## Li4 P2 Sr1 (space group R-3m)
r2SCAN results
root-mean-square displacement of Li along one axis at 298 K: 0.127 Å
root-mean-square displacement of Sr along one axis at 298 K: 0.098 Å
root-mean-square displacement of P along one axis at 298 K: 0.090 Å

## Al1 Ca1 Li1 (space group P-62m)
PET-OMat-S (machine-learned potential) results
remark: doubtful: it relaxed to a cell whose proportions differ from the given one's by over 8%
K0: 28 GPa

## Cl11 Nb3 Rb1 V1 (space group Pnma)
r2SCAN+U results
heat of formation: -1.68 eV/atom

## B1 Co1 Cr1 (space group Fmmm)
r2SCAN + SOC results
spin-only saturation magnetization μ₀M_s: 0.44 T

## Au1 Pd2 Sn2 (space group P3m1)
PBEsol results
intrinsic resistivity at 300 K: 18.4 micro-ohm cm

## Sr8PtSi2O14 (space group C2)
r2SCAN results
highest phonon frequency ω_max: 981 1/cm
ωLO,max at Γ: 977 1/cm

## Pd2In3 (space group P-3m1), +2.4% uniaxial strain along [0001], other dimensions held
r2SCAN results
lowest ω_opt(Γ) (< 0 if imaginary): 87.92 1/cm

## Cu3 Ga1 La2 (space group Imm2)
r2SCAN results
volume-normalized absorption cross section of a small nanosphere in water (400–700 nm): 26 μm²/μm³
volume-normalized absorption cross section of a small nanosphere in water (700–1350 nm): 4.8 μm²/μm³

## Cu4 Ge4 Sc2 Zr1 (space group Immm)
r2SCAN results
shortest Cu–Ge bond length: 2.39 Å
shortest Zr–Ge bond length: 2.82 Å
shortest Sc–Ge bond length: 2.87 Å

## F6 H3 O1 Sb1 (space group I2_13)
r2SCAN+rVV10 results
heat of formation: -2.03 eV/atom

## Sr2BiGaO6 (space group I4/m)
r2SCAN results
average Bader volume of Sr: 16.1 Å³
average Bader volume of Bi: 11.9 Å³
average Bader volume of Ga: 6.9 Å³
average Bader volume of O: 13.2 Å³

## La1 Mg2 Sr1 (space group P4/mmm)
r2SCAN results
net magnetic moment μ: 0.00 Bohr magnetons per atom

## Ba2 Cu2 O5 (space group Pna2_1)
r2SCAN+U results
net magnetic moment μ: 0.00 Bohr magnetons per atom

## Al1 Ge2 In1 Sr1 (space group P3m1)
r2SCAN results
bare plasma frequency ωpl: 1.25 eV
root-mean-square Fermi velocity: 4.69 ×10⁵ m/s
ρ0λ product: 169 ×10⁻¹⁶ Ω m²
lowest Drude plasma frequency: 0.82 eV
maximum plasma frequency: 1.42 eV
ρλ along the most favorable axis: 141 ×10⁻¹⁶ Ω m²

## Bi1 La2 O5 (space group C2)
HSE06 results
optical dielectric constant: 4.37
n: 2.09
optical anisotropy Δn: 0.077
normal-incidence reflectivity from ε∞: 0.124
optical polarizability: 17.1 Å³ per formula unit

## wurtzite GaN (space group P63mc), In on Ga's site next to interstitial Ga
HSE06 results
remark: the host may rearrange around In_Ga–Ga_i(-1)
metastable charge-state transition level (0/-) referenced to the VBM: 2.92 eV
metastable charge-state transition level (0/-) under the CBM: 0.28 eV

## Fe1 Np1 O4 (space group P2_1/c)
r2SCAN+U shifted to the HSE06 gap results
refractive index at 21° from [001] at a wavelength of 589 nm: 2.57
refractive index n along [010] at λ = 589 nm: 2.62
n (λ = 589 nm, E at 46° to a): 2.71

## chalcopyrite AgGaSe2
revPBE+D3 results
heat of formation: -0.36 eV/atom
experimental value: formation enthalpy = -239.4 kJ/mol, or -0.6203 eV/atom (298 K, EMF)

## N4 Sc6 Zn1(1 1 0) (space group I4/mmm)
r2SCAN results
surface energy: 1.23 J/m2

## Li2 Na1 Sb1 (space group R3m)
LDA+SOC results
electron band mass: 0.12 m_0

## beta-Ga2O3, (C_O–Ge_Ga) defect complex
HSE06 results
remark: the host may rearrange around C_O–Ge_Ga(+7); C_O–Ge_Ga(+7) may not be converged; C_O(+5) may not be converged
binding energy of the complex (energy cost of separating the pair) for Fermi level at the host's own trapped hole's level: -0.59 eV

## Sr13Mg2 (space group P-1)
r2SCAN results
atomic volume: 51.7 A^3/atom

## Ce1 K1 Se4 (space group P4/nbm)
r2SCAN+rVV10 results
net magnetic moment μ: 0.00 Bohr magnetons per atom

## Ag4 Ga1 Mg5 (space group P4/mmm)
r2SCAN results
bare plasma frequency ωpl: 7.46 eV
root-mean-square Fermi velocity: 11.9 ×10⁵ m/s
ρ0λ product: 11.1 ×10⁻¹⁶ Ω m²
lowest Drude plasma frequency: 7.09 eV
maximum plasma frequency: 7.63 eV
ρλ along the most favorable axis: 10.5 ×10⁻¹⁶ Ω m²